Simulation summary

When NiAgIn4 in P4/mmm is calculated with DFT (r2SCAN), the states at the Fermi level per eV per atom of its element (Ni 3d) is 0.39, the states at the Fermi level per eV per atom of its element (Ag 4d) is 0.043, the states at the Fermi level per eV per atom of its element (In 5s) is 0.063 and the states at the Fermi level per eV per atom of its element (In 5p) is 0.33.
We ran r2SCAN with spin–orbit coupling on Ba2GeP2 in P2_1/c (remark: The undoped crystal's own electrons and holes change the coefficient by 10 μV/K or more up to 10¹⁸ per cm³ at 600 K and up to 10¹⁹ at 900 K, and the second set's often at heavier doping and lower temperature too. Those values, of which some even have their sign reversed, hang on the gap, and on giving electrons and holes the same relaxation time. r2SCAN usually makes a gap too narrow. HSE06 gives these bands a gap of 0.94 eV) and found that its undoped conductivity over relaxation time (600 K) is 0.010 ×10¹⁸ per Ω m s and its undoped conductivity over relaxation time (900 K) is 0.17 ×10¹⁸ per Ω m s.
When Cu3Au in Pmmn is calculated with DFT (r2SCAN), the states at Fermi level with spin-orbit coupling is 0.29 per eV per atom.
When LiGaSi2O6 in C222 is calculated with DFT (PBEsol), the lowest optical phonon at the zone centre (negative if imaginary) is -33.29 cm⁻¹, the mean electronic relative permittivity is 2.518 and the long-wavelength refractive index (mean over directions) is 1.587.
We ran hybrid DFT (HSE06) on In3Al2P2As3 in R3m (+1% biaxial strain in (0001), no Poisson relaxation) and found that its mean distance to the nearest neighbour is 2.512 Å, its shortest distance from In to its first shell of neighbours is 2.560 Å and its longest distance from In to its first shell of neighbours is 2.641 Å.
When Rb2ThF7 in C2/c is calculated with DFT (r2SCAN), the energy above hull is 26 meV/atom, the cohesive energy is 4.83 eV/atom, the density is 5.30 g/cm³ and the formation energy with spin-orbit coupling is -3.470 eV/atom.
We ran r2SCAN with HSE06 band edges on the point defect Mn_Sc in YScO2Se in P2_1/m and found that its zero phonon line (electron capture at charge 0) is 2.08 eV, its relaxation energy (electron capture at charge 0) is 1.53 eV, its mean phonon energy (electron capture at charge 0) is 55 meV, its lower bound on the Huang Rhys factor (electron capture at charge 0) is 27.7 and its classical barrier to nonradiative capture (electron capture at charge 0) is 0.05 eV.
When Rb2NbSBr5 in I4mm is calculated with hybrid DFT (HSE06), the calculated band gap is 2.18 eV.
When HfTi2Se in Cmcm is calculated with DFT (r2SCAN), the states at the Fermi level is 0.57 per eV per atom.
When C24H8O6 in P2_1/c is calculated with r2SCAN+rVV10, the mean Bader basin volume (C) is 8.8 Å³, the mean Bader basin volume (H) is 5.6 Å³ and the mean Bader basin volume (O) is 17.0 Å³.
We ran DFT (r2SCAN) on Mn6NiGaN2 in Fm-3m and found that its largest atomic moment is 3.08 μB, its magnetisation is 2.04 T, its size of the spin polarisation at Fermi level is 28 % and its lead of parallel spins over the best other order is 27 meV per magnetic atom.
We ran DFT (r2SCAN) on Ho3Pt2Ga9 in Immm and found that its mean interband ε2 from 800 to 2500 nm is 30.
We ran r2SCAN+rVV10 on β-KBiS2(10-14) deposited on cubic GaAs(110) and found that its work of separation is 0.505 J/m², its shortest distance across is 2.33 Å and its interface dipole is -1.77 eV.
When NbGaAl2 in I-4m2 is calculated with DFT (r2SCAN), the states at the Fermi level per eV per atom of its element (Nb 4d) is 0.49, the states at the Fermi level per eV per atom of its element (Ga 4s) is 0.002, the states at the Fermi level per eV per atom of its element (Ga 4p) is 0.024 and the states at the Fermi level per eV per atom of its element (Al 3p) is 0.019.
When Ti3Te in I-4 is calculated with DFT (r2SCAN), the bulk modulus is 117 GPa.
When L10 CoPd (double counting: fixed, bands: r2scan, kelvin: 600) is calculated with r2SCAN+DMFT at 600 K with a fixed double counting, paramagnetic, the paramagnet's gap by DMFT is 0.0 eV and the paramagnet's largest lasting local moment along one axis by DMFT is 1.60 μB. Measurements on Pd0.5Co0.5 (alloy) find a band gap of 0 eV (metallic, no gap).
We ran LDA+SOC on ZnSiAs2 in R3m and found that its density of states within about 0.2 eV of the Fermi level is 0.152 states/eV per atom and its mean Fermi velocity is 4.298 10⁵ m/s.
When Ce2Ir3PdSi4 in P-4m2 is calculated with DFT (PBEsol), the volume is 16.8 Å³/atom.
When YbPtAl in Pnma is calculated with DFT (r2SCAN), the bulk modulus is 106 GPa.
We ran r2SCAN+rVV10 on Ba6RhAu in C2/m and found that its bulk modulus is 12 GPa.
We ran DFT (PBEsol) on ordered Mg0.5Hg0.5S in P-4m2 (remark: doubtful) and found that its lowest optical phonon at the zone centre (negative if imaginary) is 58.18 cm⁻¹, its mean electronic relative permittivity is 6.486 and its long-wavelength refractive index (mean over directions) is 2.547.
When Na2GaIO6 in P21/c is calculated with hybrid DFT (HSE06), the calculated band gap is 2.87 eV.
When ScP2S6 in R3 is calculated with r2SCAN+rVV10, the interband ε2 (0.5 eV) is 8.3, the interband ε2 (0.75 eV) is 9.4, the interband ε2 (1 eV) is 5.0, the interband ε2 (1.25 eV) is 2.2, the interband ε2 (1.5 eV) is 1.6 and the interband ε2 (2 eV) is 0.63.
When δ-NbN(100) deposited on hexagonal PtSn(10-10) is calculated with r2SCAN+rVV10, the work of separation is 1.29 J/m², the shortest distance across is 2.27 Å and the contact potential is -1.50 eV.
When Ti2Mn2Sn in Cmmm is calculated with DFT (r2SCAN), the colour CIELAB (L*) is 76, the colour CIELAB (a*) is 0.00, the colour CIELAB (b*) is -1 and the colour CIELAB (C*) is 1.
We ran DFT (r2SCAN) on Pa6NpN12 in R-3 (600 K) and found that its median free path (heat carriers) is 32 nm, its median speed (heat carriers) is 2.9 km/s and its median lifetime (heat carriers) is 11 ps.
When Zr4GaN2 in Cmcm is calculated with DFT (r2SCAN), the mean energy of a set of vacancies is 1.74 eV.
We ran vdW-DF3-opt1 on HgGaCl4 in P-1 and found that its calculated band gap is 2.64 eV.
We ran DFT (r2SCAN) on Sc2HfO5 in C2/m and found that its volume is 13.3 Å³/atom.
We ran r2SCAN+rVV10 on MoSeS in P-3m1 and found that its energy above hull is 16 meV/atom, its cohesive energy is 4.78 eV/atom and its density is 5.87 g/cm³.
We ran r2SCAN with HSE06 band edges on the point defect Vac_Co in half-Heusler TiCoSb in F-43m and found that its unpaired electrons (charge +1) is 0.00 and its unpaired electrons (charge -1) is 2.
When ScCuZn3 in P2_1/m is calculated with DFT (r2SCAN), the interband ε2 (0.5 eV) is 100, the interband ε2 (0.75 eV) is 61, the interband ε2 (1 eV) is 46, the interband ε2 (1.25 eV) is 31, the interband ε2 (1.5 eV) is 23 and the interband ε2 (2 eV) is 18.